Calculated properties

[r²SCAN+rVV10] MnCr2Se6 in C2/m, no. 12: lattice vibrational entropy at 50 K = 32.4 J/(mol K), lattice vibrational entropy at 100 K = 105.3 J/(mol K), lattice vibrational entropy at 200 K = 226.8 J/(mol K), lattice vibrational entropy at 298 K = 308.7 J/(mol K), lattice vibrational entropy at 600 K = 460.8 J/(mol K), lattice vibrational entropy at 1000 K = 574.2 J/(mol K)
[r2SCAN meta-GGA] NaBa3TaO6 in R-3c, no. 167: lattice vibrational entropy at 50 K = 29 J/(mol K), lattice vibrational entropy at 100 K = 92 J/(mol K), lattice vibrational entropy at 200 K = 208 J/(mol K), lattice vibrational entropy at 298 K = 296 J/(mol K), lattice vibrational entropy at 600 K = 471 J/(mol K), lattice vibrational entropy at 1000 K = 607 J/(mol K)
[r2SCAN meta-GGA] LuTa3O9 in Pnma: lattice vibrational entropy at 50 K = 17 J/(mol K), lattice vibrational entropy at 100 K = 62 J/(mol K), lattice vibrational entropy at 200 K = 161 J/(mol K), lattice vibrational entropy at 298 K = 248 J/(mol K), lattice vibrational entropy at 600 K = 439 J/(mol K), lattice vibrational entropy at 1000 K = 595 J/(mol K)
[r2SCAN meta-GGA] GdCu2O4 in C2/c, no. 15: lattice vibrational entropy at 50 K = 7.7 J/(mol K), lattice vibrational entropy at 100 K = 32.9 J/(mol K), lattice vibrational entropy at 200 K = 88.9 J/(mol K), lattice vibrational entropy at 298 K = 137.9 J/(mol K), lattice vibrational entropy at 600 K = 244.3 J/(mol K), lattice vibrational entropy at 1000 K = 329.7 J/(mol K)
[r2SCAN meta-GGA] Cu2CdGeSeS3 in Cm: lattice vibrational entropy at 50 K = 37.6 J/(mol K), lattice vibrational entropy at 100 K = 99.2 J/(mol K), lattice vibrational entropy at 200 K = 199.2 J/(mol K), lattice vibrational entropy at 298 K = 269.6 J/(mol K), lattice vibrational entropy at 600 K = 403.2 J/(mol K), lattice vibrational entropy at 1000 K = 504.0 J/(mol K)
[r2SCAN meta-GGA] La(CN2)F in P21/m, no. 11: lattice vibrational entropy at 50 K = 7.5 J/(mol K), lattice vibrational entropy at 100 K = 28.0 J/(mol K), lattice vibrational entropy at 200 K = 70.5 J/(mol K), lattice vibrational entropy at 298 K = 103.5 J/(mol K), lattice vibrational entropy at 600 K = 173.0 J/(mol K), lattice vibrational entropy at 1000 K = 230.5 J/(mol K)
[r2SCAN meta-GGA] Lu(CH3ON)2(HCO2)3 in C2: lattice vibrational entropy at 50 K = 35 J/(mol K), lattice vibrational entropy at 100 K = 115 J/(mol K), lattice vibrational entropy at 200 K = 260 J/(mol K), lattice vibrational entropy at 298 K = 368 J/(mol K), lattice vibrational entropy at 600 K = 618 J/(mol K), lattice vibrational entropy at 1000 K = 852 J/(mol K)
[r²SCAN+rVV10] Pb2Ti3O8 in C2/m, no. 12: lattice vibrational entropy at 50 K = 34 J/(mol K), lattice vibrational entropy at 100 K = 90 J/(mol K), lattice vibrational entropy at 200 K = 199 J/(mol K), lattice vibrational entropy at 298 K = 291 J/(mol K), lattice vibrational entropy at 600 K = 489 J/(mol K), lattice vibrational entropy at 1000 K = 647 J/(mol K)